Simulation summary

| Compound | Space group | Theory | net magnetic moment μ [μ_B/atom] |
|---|---|---|---|
| Sr2GaTiO6 | Fm-3m | r2SCAN | 0.1 |